Calculated properties

Crystal; Symmetry; Theory; Result
Be2PN3; Cmc21; r2SCAN meta-GGA; "Be-projected ⟨ωph⟩ 633 cm⁻¹; P-projected ⟨ωph⟩ 590 cm⁻¹; N-projected ⟨ωph⟩ 690 cm⁻¹"
CaMg2AsP; P3m1; r2SCAN meta-GGA; "Ca-projected ⟨ωph⟩ 162 cm⁻¹; Mg-projected ⟨ωph⟩ 249 cm⁻¹; As-projected ⟨ωph⟩ 153 cm⁻¹; P-projected ⟨ωph⟩ 243 cm⁻¹"